Q: What does PBE0 give for As2 Ca1 O8 Pt1 (space group No. 12) (+1% biaxial strain in the (001) plane)?
A: The calculated band-gap energy is 4.03 eV.

Task: estimate the r2SCAN + spin-orbit coupling result for NbPtGa (space group F-43m) (remark: The undoped crystal's own electrons and holes change the coefficient by 10 μV/K or more up to 10¹⁸ per cm³ at 600 K and up to 10¹⁹ at 900 K, and the second set's often at heavier doping and lower temperature too. Those values hang on the gap, and on giving electrons and holes the same relaxation time. HSE06 gives these bands a gap of 0.92 eV).
Answer: intrinsic carrier conc. (T = 300 K) 1.1e+14 cm^-3, intrinsic carrier conc. (T = 600 K) 1.5e+17 cm^-3 and intrinsic carrier conc. (T = 900 K) 2.5e+18 cm^-3

Q: What does DFT-r2SCAN give for C2 Hf1 Zr1 (space group No. 194)?
A: The density of states within about 0.4 eV of the Fermi energy is 0.166 states/eV per atom.

Q: What does DFT-HSE06 give for Ba1 Cr2 O8 Pd1 (space group No. 147)?
A: The calculated band-gap energy is 2.31 eV.

Task: estimate the DFT-PBE result for foordite (tin niobate).
Answer: formation energy per atom -2.38 eV atom⁻¹

Q: What does r2SCAN+U+rVV10 give for Br8 K1 Mn2 Sn1 (space group No. 147)?
A: The E_above_hull is 127 meV per atom, the theoretical density is 3.93 g/cm³ and the formation enthalpy with spin-orbit coupling is -1.113 eV atom⁻¹.

Q: What does r2SCAN+rVV10 with HSE06 band edges give for the Mg_La defect in Ag1 La1 S1 Se2 Sr1 (space group No. 63) (remark: further charges may be stable)?
A: The trap level Et − Ev (-1/0) is 0.33 eV and the trap depth Ec − Et (-1/0) is 1.98 eV.

Task: estimate the r2SCAN+U+rVV10 result for W2O3I4 (space group P2/m) (remark: has imaginary modes; may be too low, without LO-TO splitting).
Answer: highest phonon frequency ω_max 898 cm^-1

Task: estimate the DFT-r2SCAN result for Nb6 Pt5 Rh1 (space group No. 71).
Answer: elastic constant C44 153 GPa, elastic constant C55 180 GPa and elastic constant C66 154 GPa

Task: estimate the DFT-r2SCAN result for Sr3La(CN2)2F5 (space group Cm).
Answer: Kurtz–Perry effective second-harmonic generation coefficient dKP 1.69 pm/V, largest nonlinear optical coefficient d with fundamental and second harmonic polarised in the same direction 2.87 pm/V and Miller's rule coefficient Δ 0.194 pm/V

Task: estimate the DFT-r2SCAN result for the (01-12) surface plane of Fe7 Mn6 (space group No. 166).
Answer: work function Φ 4.18 eV

Q: What does DFT-HSE06 give for the neutral V_Se defect (next to 2 Pt and 1 Te) in a sheet of Pt1 Se4 Te1 (36-atom cell)?
A: The ionization potential is 5.36 eV.

Task: estimate the r2SCAN+rVV10 result for Ac9 Ba1 H1 N8 O1 (space group No. 123).
Answer: surface energy for the energetically favored orientation and termination 0.52 J/m²

Q: What does DFT-r2SCAN give for As4 F13 Tl1 (space group No. 82)?
A: The n(Tl 6s) per atom summed over filled states is 2.0, the thallium 6s band centre (filled states only, valence band top at zero) is -1.23 eV, the n(Tl 6p) per atom summed over filled states is 0.3, the thallium 6p band centre (filled states only, valence band top at zero) is -3.43 eV, the n(As 4s) per atom summed over filled states is 1.6 and the arsenic 4s band centre (filled states only, valence band top at zero) is -5.97 eV.

Q: What does r2SCAN+U give for Mn3V2O8 (space group Cmce)?
A: The highest phonon frequency ω_max is 894 cm^-1, the highest LO phonon frequency at Γ is 894 cm^-1, the average phonon frequency is 364 cm^-1, the Debye temperature θD from the average phonon frequency is 699 K, the largest phonon DOS gap is 188 cm^-1 and the E_ZPE is 67.8 meV per atom.

Task: estimate the DFT-r2SCAN result for As1 Ca2 Cu1 Ge2 (space group No. 156).
Answer: B0 61 GPa